Simulation summary

At the DFT-PBEsol level, Ga3In5Se8 (space group Pm, No. 6) shows an average Se-site bond length (3 nearest neighbors) of 2.618 Å.